DFT results

Ta4AgAu [No. 1]
functional: PBEsol
remark: doubtful: it relaxed to a cell whose proportions differ from the given one's by over 8%
cell volume (Z = 1): 104.7 Å³
volume per atom: 17.44 Å³

Pd2In3 [No. 194]
functional: r2SCAN
unit cell volume (Z = 2): 213.7 Å³
volume per atom: 21.37 Å³

CsMgAuS2 [No. 67]
functional: PBEsol
volume of the conventional unit cell (Z = 4): 524.7 Å³
volume per atom: 26.24 Å³

TiCu2 [Cmcm]
functional: PET-OMAD-S (machine-learned potential)
conventional cell volume: 154.1 Å³
number of formula units Z: 4

Ti2Zn3Si [No. 69]
functional: PBEsol
cell volume (96 atoms): 1398 Å³

SrAlSiN3 [No. 9]
functional: r2SCAN
volume of the unit cell (Z = 4): 293.3 Å³
volume per atom: 12.22 Å³

Zr14OsSb [R-3m]
functional: r2SCAN
volume of the conventional unit cell (hexagonal axes): 1070 Å³
number of formula units Z: 3

fcc iridium [No. 225]
functional: PBEsol
conventional cell volume: 56.38 Å³
number of atoms in the cell: 4
volume per atom: 14.09 Å³

lead selenide (PbSe) [No. 63]
functional: rev-vdW-DF2
unit cell volume (Z = 4): 229.6 Å³
volume per atom: 28.70 Å³

Li2ZnBr2I2 [No. 1]
functional: PBEsol
conventional cell volume: 210.1 Å³
number of atoms in the cell: 7

ordered ZnSe0.25S0.75 [No. 215]
functional: PBEsol
cell volume V (8 atoms): 164.0 Å³

1T-manganese dioxide [No. 164]
functional: r²SCAN+U
unit cell volume: 33.33 Å³
number of atoms in the cell: 3
volume per atom: 11.11 Å³